Calculated properties

| compound | space group | case | functional | result |
|---|---|---|---|---|
| Y5Mg | Cm | - | r2SCAN | density of states at the Fermi energy 1.01 per eV per atom |
| blödite-type Na2Ni(SO4)2·4H2O | - | - | r2SCAN+U | magnetic moment on the nickel atom 1.74 Bohr magnetons |
| As1 Co2 P1 Ti1 | P3m1, #156 | SL with (m, n) = (3, 3) | r2SCAN | enthalpy of formation -0.6 eV/atom |
| Ba1 Ge1 O6 Te1 (11-22) surface | P312, #149 | - | r2SCAN | surface ionization energy 6.6 eV |
| sodium bismuth palladium fluoride NaBiPd2F8 | I422, #97 | - | r2SCAN | density-of-states mass of conduction electrons 2.8 m_e; effective conduction band density of states (300 K) 1.2e+20 cm⁻³; spacing of the two lowest CBs 0.00 eV; mh* 10 m_e; mdh* 14 m_e; effective density of states in the valence band at room temperature 1.3e+21 cm⁻³ |
| copper zinc oxide Cu2ZnO2 | P41212, #92 | - | HSEsol | enthalpy of formation -0.9 eV/atom |
| Ni-Cu compound Ni2Cu | P-3m1, #164 | - | PBEsol+DMFT | maximum long-time d-shell magnetic moment in the paramagnetic phase 0.297 Bohr magnetons; largest unscreened (instantaneous) d-shell local moment 1.022 Bohr magnetons; quasiparticle mass enhancement 2.207 |
| C16H20N4O4 | P-1 | - | r2SCAN+rVV10 | electron band mass 6.00 m_e |
| Heusler Co2TiAl | Fm-3m, #225 | - | r2SCAN | V/N 12 Å3/atom |
| Ru-Cu-Zn compound RuCuZn2 | P4/mmm, #123 | - | r2SCAN | mean density of states in a window of roughly ±0.2 eV centred on EF 0.364 states/eV per atom; Fermi velocity averaged over the Fermi surface 4.989 10⁵ m/s; unscreened plasma energy averaged over polarisation directions 4.882 eV; ωp (basal plane) 5.108 eV; c-axis unscreened plasma energy 4.395 eV; direction-averaged ρλ 12.13 10⁻¹⁶ Ω m² |
| Cs2SeBr4Cl2 | I4/mmm | - | r2SCAN+rVV10 | in-plane electron effective mass m*ab 0.40 m_e; electron effective mass along c 0.80 m_e |
| Re2FePd | P-6m2 | - | r2SCAN | V/N 14 Å3/atom |